Simulation summary

When TbYSi2O7 in C2 is calculated with HSE06 (remark: 4f levels left out), the calculated band gap is 6.54 eV.
We ran r²SCAN on C1 Ga1 Yb3 in Pm3̄m, cubic and found that its log moment slope with log volume is -0.72 and its hydrostatic bulk modulus is 61.5 GPa.